Calculated properties

CoFe3N4 (Pc) | PBEsol+DMFT | coefficient of the T-linear term in the electronic heat capacity 14.336 mJ/(mol K²)